Calculated properties

Crystal  Space group  Theory  Result
Ba3In2As4  C2/c  r2SCAN+rVV10 and r2SCAN  dimensionless Fröhlich coupling strength for electrons 0.686; electron-polaron binding energy E$_b$ 13 meV; electron-polaron mass m$_{pol}$ 0.23 m_e; Fröhlich electron-phonon coupling parameter for holes 0.925; binding energy of the hole polaron 18 meV; hole effective mass including the polaron correction 0.44 m_e
ScAuO$_3$  Cmmm, no. 65  DFT (r2SCAN)  dimensionless Fröhlich coupling strength for electrons 3.49; electron-polaron binding energy E$_b$ 200 meV; electron-polaron mass m$_{pol}$ 9.6 m_e; Fröhlich electron-phonon coupling parameter for holes 2.42; binding energy of the hole polaron 138 meV; hole effective mass including the polaron correction 3.7 m_e
Ca$_2$O$_2$F$_2$  C2/m, no. 12  DFT (r2SCAN)  dimensionless Fröhlich coupling strength for electrons 5.05; electron-polaron binding energy E$_b$ 319 meV; Fröhlich electron-phonon coupling parameter for holes 13.9; ⟨ħω_LO⟩ 58 meV
PtY$_2$CaO$_6$  P2$_1$/c, no. 14  DFT (r2SCAN)  dimensionless Fröhlich coupling strength for electrons 5.33; electron-polaron binding energy E$_b$ 285 meV; Fröhlich electron-phonon coupling parameter for holes 3.43; binding energy of the hole polaron 182 meV; hole effective mass including the polaron correction 3.3 m_e; ⟨ħω_LO⟩ 50 meV
Bi$_2$Si$_2$O$_7$  C2/m, no. 12  DFT (r2SCAN)  dimensionless Fröhlich coupling strength for electrons 2.70; electron-polaron binding energy E$_b$ 165 meV; electron-polaron mass m$_{pol}$ 1.3 m_e; Fröhlich electron-phonon coupling parameter for holes 3.07; binding energy of the hole polaron 189 meV; hole effective mass including the polaron correction 1.9 m_e
InAsSe$_3$  Cmc2$_1$, no. 36  r2SCAN+rVV10 and r2SCAN  dimensionless Fröhlich coupling strength for electrons 0.616; electron-polaron binding energy E$_b$ 13 meV; electron-polaron mass m$_{pol}$ 0.25 m_e; Fröhlich electron-phonon coupling parameter for holes 0.993; binding energy of the hole polaron 21 meV; hole effective mass including the polaron correction 0.69 m_e
Ba3AgBiO6  R-3c  DFT (r2SCAN)  dimensionless Fröhlich coupling strength for electrons 2.13; electron-polaron binding energy E$_b$ 101 meV; electron-polaron mass m$_{pol}$ 0.74 m_e; Fröhlich electron-phonon coupling parameter for holes 6.35; ⟨ħω_LO⟩ 46 meV
MoZnCa$_2$N$_4$  Pmn2$_1$, no. 31  DFT (r2SCAN)  dimensionless Fröhlich coupling strength for electrons 2.32; electron-polaron binding energy E$_b$ 148 meV; Fröhlich electron-phonon coupling parameter for holes 2.74; binding energy of the hole polaron 175 meV; ⟨ħω_LO⟩ 62 meV
InAuS$_2$  R$\bar{3}$m, no. 166  DFT (r2SCAN)  dimensionless Fröhlich coupling strength for electrons 0.616; electron-polaron binding energy E$_b$ 16 meV; electron-polaron mass m$_{pol}$ 0.24 m_e; Fröhlich electron-phonon coupling parameter for holes 1.19; binding energy of the hole polaron 31 meV; hole effective mass including the polaron correction 0.82 m_e
AuLaO  P4/nmm, no. 129  DFT (r2SCAN)  dimensionless Fröhlich coupling strength for electrons 0.702; electron-polaron binding energy E$_b$ 23 meV; Fröhlich electron-phonon coupling parameter for holes 0.874; binding energy of the hole polaron 26 meV; hole effective mass including the polaron correction 0.80 m_e
Mg$_5$CaS$_6$  C2/m, no. 12  DFT (r2SCAN)  dimensionless Fröhlich coupling strength for electrons 1.59; electron-polaron binding energy E$_b$ 76 meV; electron-polaron mass m$_{pol}$ 0.60 m_e; Fröhlich electron-phonon coupling parameter for holes 2.46; binding energy of the hole polaron 120 meV; hole effective mass including the polaron correction 1.7 m_e
USrO$_4$  R$\bar{3}$m, no. 166  DFT (r2SCAN)  dimensionless Fröhlich coupling strength for electrons 4.25; electron-polaron binding energy E$_b$ 298 meV; Fröhlich electron-phonon coupling parameter for holes 2.48; binding energy of the hole polaron 168 meV; hole effective mass including the polaron correction 2.8 m_e; ⟨ħω_LO⟩ 65 meV